Ba2Sm2ZnMn2FeO10 (P-4m2) / a study of an altermagnet's splitting in HSE06 (with r2SCAN's k-mesh correction) (remark: from a coarse k-mesh) / mean altermagnetic spin-splitting energy calculated with the HSE06 hybrid functional 0.024 eV
Co2IBr3 (P2221, No. 17) / a study of an altermagnet's splitting in HSE06 (with r2SCAN+U's k-mesh correction) (remark: from a coarse k-mesh) / mean altermagnetic spin-splitting energy calculated with the HSE06 hybrid functional 0.036 eV
MoSn2O6 (Cc, No. 9) / a test of r2SCAN+U's magnetic order (no splitting calculated) (remark: not an altermagnet) / mean altermagnetic spin-splitting energy calculated with the HSE06 hybrid functional 0.000 eV
MoYO3 (Pnma, No. 62) / a study of an altermagnet's splitting in HSE06 (with r2SCAN+U's k-mesh correction) (remark: from a coarse k-mesh) / mean altermagnetic spin-splitting energy calculated with the HSE06 hybrid functional 0.017 eV